Simulation summary

1. Rb3MnSc3S8 in R-3m: r2SCAN+rVV10 shifted to the HSE06 gap computed onset above band gap 0.43 eV, direct absorption at 589 nm 8.0 per μm, efficiency of an ideal solar cell 0.5 μm thick by direct absorption 24.1 %